Simulation summary

Calculations on SrZn2O3 (space group Immm) with r2SCAN yield an electron Frohlich coupling of 1.68, an electron polaron binding of 97 meV, an electron polaron mass of 0.42 m_e, a hole Frohlich coupling of 3.92, a hole polaron binding of 232 meV and a mean longitudinal polar phonon of 56 meV. Calculations on Ca2CrN3 (space group P-1) with r2SCAN yield an electron Frohlich coupling of 1.88, an electron polaron binding of 104 meV, an electron polaron mass of 2.2 m_e, a hole Frohlich coupling of 2.17, a hole polaron binding of 120 meV and a hole polaron mass of 3.3 m_e. With r2SCAN+rVV10 and r2SCAN, we obtain for KBa4Sb3O (space group I4/mcm) an electron Frohlich coupling of 2.19, an electron polaron binding of 44 meV, an electron polaron mass of 1.4 m_e and a mean longitudinal polar phonon of 20 meV. Calculations on BaCaZnSb2 (space group Cmc21) with r2SCAN+rVV10 and r2SCAN yield an electron Frohlich coupling of 0.583, an electron polaron binding of 11 meV, an electron polaron mass of 0.31 m_e, a hole Frohlich coupling of 0.683 and a hole polaron binding of 13 meV. With r2SCAN, we obtain for GaAlO3 (space group R32) an electron Frohlich coupling of 1.47, an electron polaron binding of 135 meV, an electron polaron mass of 0.45 m_e and a mean longitudinal polar phonon of 90 meV. With r2SCAN+rVV10 and r2SCAN, we obtain for Ba2Ca2BiSbO (space group I4mm) an electron Frohlich coupling of 0.821, an electron polaron binding of 19 meV, an electron polaron mass of 0.21 m_e, a hole Frohlich coupling of 1.03, a hole polaron binding of 24 meV and a hole polaron mass of 0.34 m_e. With r2SCAN+rVV10 and r2SCAN, we obtain for TlSbO3 (space group P-31c) an electron Frohlich coupling of 3.66, an electron polaron binding of 158 meV, an electron polaron mass of 4.2 m_e, a hole Frohlich coupling of 2.53, a hole polaron binding of 107 meV and a hole polaron mass of 1.3 m_e. Calculations on barite-type BaSeO4 with r2SCAN yield an electron Frohlich coupling of 4.99, an electron polaron binding of 147 meV, an electron polaron mass of 2.2 m_e and a mean longitudinal polar phonon of 27 meV. Calculations on La2TeS2 (space group P-3m1) with r2SCAN+rVV10 and r2SCAN yield an electron Frohlich coupling of 1.43, an electron polaron binding of 42 meV, an electron polaron mass of 0.83 m_e, a hole Frohlich coupling of 1.36, a hole polaron binding of 40 meV and a hole polaron mass of 0.73 m_e. Calculations on α-Hf2O(PO4)2 (space group C2/m) with r2SCAN yield an electron Frohlich coupling of 3.98, an electron polaron binding of 320 meV, a hole Frohlich coupling of 6.67 and a mean longitudinal polar phonon of 76 meV. Calculations on Ca2ScAlS5 (space group Cmc21) with r2SCAN yield an electron Frohlich coupling of 1.95, an electron polaron binding of 75 meV, an electron polaron mass of 0.94 m_e, a hole Frohlich coupling of 2.62, a hole polaron binding of 102 meV and a hole polaron mass of 2.3 m_e. With r2SCAN+rVV10 and r2SCAN, we obtain for MgCd4S5 (space group I-4) an electron Frohlich coupling of 0.643, an electron polaron binding of 25 meV, an electron polaron mass of 0.21 m_e, a hole Frohlich coupling of 1.45, a hole polaron binding of 56 meV and a hole polaron mass of 1.3 m_e. With r2SCAN, we obtain for Ca2In2O5 (space group Pnma) an electron Frohlich coupling of 1.76, an electron polaron binding of 102 meV, an electron polaron mass of 0.52 m_e, a hole Frohlich coupling of 3.84, a hole polaron binding of 228 meV and a mean longitudinal polar phonon of 57 meV. Calculations on Ag4CdSi2S7 (space group Cc) with r2SCAN yield an electron Frohlich coupling of 0.759, an electron polaron binding of 20 meV, an electron polaron mass of 0.27 m_e, a hole Frohlich coupling of 1.84, a hole polaron binding of 50 meV and a hole polaron mass of 1.9 m_e. Calculations on delafossite PrCuO2 with r2SCAN yield an electron Frohlich coupling of 1.90, an electron polaron binding of 89 meV, an electron polaron mass of 0.94 m_e, a hole Frohlich coupling of 3.26, a hole polaron binding of 154 meV and a hole polaron mass of 4.4 m_e. Calculations on Cu3TaSe3S (space group R3m) with r2SCAN yield an electron Frohlich coupling of 0.137, an electron polaron binding of 4.9 meV, an electron polaron mass of 1.1 m_e, a hole Frohlich coupling of 0.107, a hole polaron binding of 3.8 meV and a hole polaron mass of 0.73 m_e.